Computed values

r2SCAN run on Ti3Mo2Si2C7 in R3m finished: min. optical phonon freq. at Γ (imag. as negative) = 44.66 1/cm
r2SCAN run on tetragonal Fe₄Ni₁₅As in P4/mmm finished: site-projected magnetic moment of As = 0.06 Bohr magnetons
r2SCAN run on monoclinic Nb₂MoO₆ in P2₁/c finished: site magnetic moment (max.) = 0.59 Bohr magnetons, saturation magnetisation μ_0M_s = 0.00 T, magnetic energy difference ΔE = E_other − EFM (lowest-energy other order) = -58 meV per magnetic atom
HSE06 run on zircon-type ScVO4 in I41/amd, (110) surface, ending in 2 O over ScV, from the bulk band edges finished: surface ionization energy = 8.96 eV
HSE06 + SOC run on tetragonal Cu₂MoTe₄ in I4̄2m finished: carrier concentration n = p in the undoped material at 600 K = 9.7e+16 cm^-3, carrier concentration n = p in the undoped material at 900 K = 2.3e+18 cm^-3
EAM (force field) run on tetragonal TaMo₂ in P4/mmm finished: min. optical phonon freq. at Γ (imag. as negative) = 83.97 1/cm
r2SCANh run on triclinic SrMg₇Zn₂₄O₃₂ in P1 finished: magnetic moment = 0.00 μB per atom
PET-MAD-S 1.6 (machine-learned potential) run on orthorhombic Cd₂Mg₂STeSe₂ in Amm2 finished: atomic volume = 28.2 Å³/atom
r2SCAN+U run on tetragonal MgFeRhO₄ in P4₁22 finished: mean net atomic charge of Mg from Bader analysis = 1.76 e, mean net atomic charge of Fe from Bader analysis = 1.81 e, mean net atomic charge of Rh from Bader analysis = 1.37 e, mean net atomic charge of O from Bader analysis = -1.23 e
r2SCAN shifted to the HSE06 gap run on orthorhombic SrMn₂S₄ in Fdd2 finished: calculated offset of the absorption onset above the band gap = 0.37 eV, energy at which direct absorption first reaches 10 per micrometre = 1.81 eV, linear absorption coefficient (direct transitions, 589 nm) = 18 per μm, theoretical maximum power conversion efficiency of a 0.5 μm thick solar cell from direct absorption = 21.8 %
r2SCAN run on hexagonal La₃Mg₃AuIn₂ in P6̄2m finished: compression modulus = 51 GPa
r2SCAN+rVV10 and r2SCAN run on triclinic NSe₂ in P1 finished: longitudinal piezoelectric e constant maximised over direction = 0.10 C/m2, max. thickness-mode k² = 0.8 %, max. e31,f (clamped film) = 0.06 C/m2, largest piezoelectric energy harvesting (PEH) figure of merit = 0.09 GPa